Calculated properties

With PBEsol, we obtain for GaBP2 (space group P3m1) a unit cell volume (Z = 1) of 62.25 Å³.